Crystal	Space group	System	Theory	Result
C54 TiGe2	Fddd	-	PBEsol+DMFT	largest lasting moment of a d shell in the paramagnet 0.063 μB; largest instantaneous moment of a d shell 1.637 μB; mass enhancement of the quasiparticles 1.117
PbTi(PO4)2	C2/c	hole carriers	r2SCAN + spin-orbit coupling	highest power factor over relaxation time (300 K) 10 ×10¹⁰ W/(m K² s); highest power factor over relaxation time (600 K) 14 ×10¹⁰ W/(m K² s); highest power factor over relaxation time (900 K) 15 ×10¹⁰ W/(m K² s)